[PBEsol] Hg4S2SeTe in Pmmm: volume of the unit cell = 182.9 Å³, number of formula units Z = 1
[rVV10] Ge₄S₅Te₃ in #156: unit-cell volume = 285.4 Å³, number of formula units Z = 1
[PBEsol] Sr5N2SeS in Cm: unit cell volume = 452.9 Å³, number of atoms in the cell = 18
[PET-OMat-S+D3(BJ) (machine-learned potential)] B₂Ga₄As₃Sb₃ in #156: unit cell volume = 269.7 Å³, number of atoms in the cell = 12, volume per atom = 22.47 Å³
[r2SCAN+D3(BJ)] Ca₂Rh₃As in #166: volume of the conventional unit cell (hexagonal axes, Z = 3) = 309.4 Å³
[PET-OMat-S (machine-learned potential)] MnFe₂SiGe in #25: volume of the unit cell (Z = 4) = 255.4 Å³
[r2SCAN] Ti₂Cu₃Si in #194: unit-cell volume = 159.1 Å³, number of atoms in the cell = 12
[r2SCAN] WMo₂Ru₂ in #42: volume of the unit cell (Z = 4) = 303.5 Å³
[PBE+D3(BJ)] AlB₃P₄ in #187: unit cell volume (8 atoms) = 141.9 Å³
[r2SCAN] MgZr₂In in #123: unit cell volume (Z = 1) = 87.33 Å³, volume per atom = 21.83 Å³
[PBE] ferroelectric LiNbO₃: volume of the conventional unit cell (hexagonal axes, Z = 6) = 326.1 Å³, volume per atom = 10.87 Å³
[r2SCAN+rVV10] Bi₂TeSe₂ in #71: unit cell volume (10 atoms) = 333.8 Å³
[PBEsol] Sc₄YN₅ in #87: volume of the conventional unit cell (Z = 2) = 236.8 Å³
[MACE-MPA-0 (machine-learned potential)] SrHfO₃ in #63: volume of the conventional unit cell = 557.1 Å³, number of atoms in the cell = 40
[PBEsol] RuAsP in #31: cell volume V = 92.48 Å³, number of atoms in the cell = 6
[PET-OMAD-S (machine-learned potential)] Sn₂GeSi in #156: unit cell volume = 110.6 Å³, number of formula units Z = 1, volume per atom = 27.66 Å³